First-principles data

## NiZnAs (space group No. 31)
MS1 results
remark: doubtful: it includes the strain energy of another functional's geometry
energy relative to the F-43m structure: 73.02 meV/atom